Simulation summary

Calculations on ZnO with AFQMC on cohesion (against r²SCAN) yield a correction by AFQMC to the cohesive energy of 0.03 eV per atom.